When Sc₂SiSe [P4/mmm] is calculated with r²SCAN, the bulk modulus is 86 GPa.

When BaCa(BO₃)F (BCBF) [Cm] is calculated with r²SCAN, the bulk modulus is 78 GPa.

We ran r²SCAN on Ca₃NiGa₃Ge₂ [P-62m] and found that its bulk modulus is 67 GPa.

When La₃MnFeSe₇ [P6₃] is calculated with r²SCAN, the bulk modulus is 49 GPa.